Calculated properties

[HSE06, of the electrons alone, at long wavelengths] monoclinic Y2SiO5 (yttrium orthosilicate) (C2/c): birefringence = 0.032, refractive index = 1.739; vs experiment: Y2SiO5 (phase not stated): refractive index 1.8 (single crystal, at 420 nm)
[r2SCAN, of the electrons alone, at long wavelengths] cubic Cu4HfTe4 (P-43m): birefringence = 0.000, refractive index = 3.070
[r2SCAN, of the electrons alone, at long wavelengths] Ti3GeO8 (Amm2): birefringence = 0.222, refractive index = 2.463
[r2SCAN, of the electrons alone, at long wavelengths] Hf3ZrO8 (Pnnn): birefringence = 0.114, refractive index = 2.195